Calculated properties

Sc4SeS3 (space group Pm-3m) by optB88-vdW (remark: doubtful: it includes the strain energy of another functional's geometry) => energy of mixing ΔE_mix (reference states: ScS and ScSe, both in space group Fm3̄m) 25.46 meV atom⁻¹